We ran r²SCAN+rVV10 on Rb6AlP3 (space group P21/m) and found that its unit cell volume (Z = 2) is 635.0 Å³ and its volume per atom is 31.75 Å³.
When V3Ti5C2N2 (space group No. 8) is calculated with r²SCAN+rVV10, the unit cell volume (24 atoms) is 284.2 Å³.
We ran DFT (LDA) on AuLaS2 (space group No. 12) and found that its unit cell volume (8 atoms) is 206.9 Å³.
When iron (Fe) (space group No. 139) is calculated with DFT (LDA) (remark: doubtful), the unit cell volume is 19.17 Å³ and the number of atoms in the cell is 2.